| compound | space group | system | theory | formation energy with Fermi level at valence band top (charge +1) [eV] | formation energy with Fermi level at valence band top (charge -1) [eV] |
|---|---|---|---|---|---|
| monoclinic Bi$_{2}$Te$_{2}$O$_{5}$(TeO$_{3}$)$_{2}$ | P2$_{1}$/c, monoclinic | $\mathrm{Sb_{Te}}$, 4e (0.18, 0.64, 0.07), under optimal growth conditions for forming this defect | r2SCAN with HSE06 band edges | -0.60 | 2.85 |